Simulation summary

formula & symmetry & case & expt. & theory & remark & result \\
\hline
tetragonal AlInMgS$_4$ & I$\bar{4}$ & - & - & PET-OMAD-S (machine-learned potential) & - & V/N 23.4 Å³ per atom \\
monoclinic NiPdTe$_4$ & P2/m & - & - & r2SCAN+D3(BJ) & - & d$_{min}$(Pd–first shell) 2.692 Å; maximum first-shell bond length around palladium 2.704 Å \\
orthorhombic SnMn$_2$S$_4$(010) surface & Cmmm & Mn$_2$S$_2$-terminated, with SnS$_2$ beneath, from the bulk band edges & - & HSE06 hybrid DFT & - & conduction band minimum below the vacuum level 4.62 eV \\
tetragonal SbF$_3$ & P4/nmm & - & SbF3 (orthorhombic, Ama2): density 4.379 g/cm³ (294 K) & r2SCAN+rVV10 & elastically unstable & ρ 3.31 g/cm^3 \\
orthorhombic Sc$_5$Sb & Cmmm & - & - & r2SCAN meta-GGA & - & unscreened free-electron (Drude) plasma energy 2.47 eV; energy of the lowest plasmon mode 14.12 eV; plasmonic quality factor −ε$_1$/ε$_2$ at 633 nm 0.05; absorptance averaged over the solar spectrum in the opaque limit 47 %; light transmittance τ$_v$ of a 10 nm layer 38 %; hyperbolic bandwidth 0.00 eV \\
KI & Fm-3m & - & band gap 6.3 eV & HSEsol & - & computed minimum direct band gap 4.87 eV \\
tetragonal SnHg$_2$SiP$_4$ & I$\bar{4}$ & - & - & HSE06 hybrid DFT & - & V/N 23.2 Å³ per atom \\
tetragonal MnSrPF & P4/nmm & - & - & HSE06 hybrid DFT & - & computed minimum direct band gap 1.99 eV \\